{"compound": "tetragonal Sc5Co2Pd4Sn2Sb3", "space_group": "I-4m2, tetragonal", "method": "DFT-r2SCAN", "shear modulus of elasticity [GPa]": 53, "Young's modulus E [GPa]": 137}
{"compound": "tetragonal Pd-Au-Sn compound Pd9Au2Sn", "space_group": "P4/mmm, tetragonal", "method": "DFT-r2SCAN", "shear modulus of elasticity [GPa]": 45.0, "Young's modulus E [GPa]": 124, "Poisson coefficient": 0.38, "crystal density [g/cm3]": 13, "K [GPa]": 174, "universal anisotropy index A^U": 1.6}
{"compound": "tetragonal ordered TaW0.8Mo0.2", "space_group": "P4/mmm, tetragonal", "method": "DFT-r2SCAN", "shear modulus of elasticity [GPa]": 72.5, "Young's modulus E [GPa]": 199, "Poisson coefficient": 0.37, "crystal density [g/cm3]": 17.2, "K [GPa]": 253, "universal anisotropy index A^U": 0.16}
{"compound": "tetragonal tantalum vanadium oxide (TaVO4)", "space_group": "I4_1md, tetragonal", "method": "r2SCAN+U", "shear modulus of elasticity [GPa]": 105, "Young's modulus E [GPa]": 274, "Poisson coefficient": 0.30, "crystal density [g/cm3]": 7.38, "K [GPa]": 231, "universal anisotropy index A^U": 1.4}
{"compound": "tetragonal Ru-Rh-Ga compound RuRh2Ga4", "space_group": "I4/mmm, tetragonal", "method": "DFT-r2SCAN", "shear modulus of elasticity [GPa]": 76.3, "Young's modulus E [GPa]": 201, "Poisson coefficient": 0.31, "crystal density [g/cm3]": 9.33, "K [GPa]": 180, "universal anisotropy index A^U": 0.47}
{"compound": "tetragonal Y-Ag-Bi compound Y5Ag2Bi", "space_group": "I4/mcm, tetragonal", "method": "DFT-PBEsol", "shear modulus of elasticity [GPa]": 23, "Young's modulus E [GPa]": 62}
{"compound": "monoclinic titanium(IV) sulfite (Ti(SO3)2)", "space_group": "P2_1/c, monoclinic", "method": "r2SCAN+U", "shear modulus of elasticity [GPa]": 28.7, "Young's modulus E [GPa]": 71.1, "Poisson coefficient": 0.24, "crystal density [g/cm3]": 2.90, "K [GPa]": 27.1, "universal anisotropy index A^U": 7.4}
{"compound": "tetragonal La3Ni2P2N3", "space_group": "I4/mmm, tetragonal", "method": "DFT-r2SCAN", "shear modulus of elasticity [GPa]": 83.6, "Young's modulus E [GPa]": 212, "Poisson coefficient": 0.27, "crystal density [g/cm3]": 6.85, "K [GPa]": 151, "universal anisotropy index A^U": 0.08}
{"compound": "PtAu4", "space_group": "I4/m", "method": "DFT-r2SCAN", "shear modulus of elasticity [GPa]": 26.0, "Young's modulus E [GPa]": 74.3, "Poisson coefficient": 0.43, "crystal density [g/cm3]": 19.2, "K [GPa]": 175, "universal anisotropy index A^U": 0.84}
{"compound": "orthorhombic barium antimonide (Ba3Sb4)", "space_group": "Fdd2, orthorhombic", "method": "r2SCAN+rVV10", "shear modulus of elasticity [GPa]": 15.9, "Young's modulus E [GPa]": 40.7, "Poisson coefficient": 0.28, "crystal density [g/cm3]": 5.40, "K [GPa]": 30.7, "universal anisotropy index A^U": 0.23}
{"compound": "orthorhombic scandium gallium germanide (Sc2GaGe)", "space_group": "Amm2, orthorhombic", "method": "DFT-r2SCAN", "shear modulus of elasticity [GPa]": 63.9, "Young's modulus E [GPa]": 156, "Poisson coefficient": 0.22, "crystal density [g/cm3]": 4.96, "K [GPa]": 91.5, "universal anisotropy index A^U": 0.42}
{"compound": "Sr2Al2SiO7", "space_group": "Cmm2", "method": "DFT-r2SCAN", "shear modulus of elasticity [GPa]": 55, "Young's modulus E [GPa]": 140}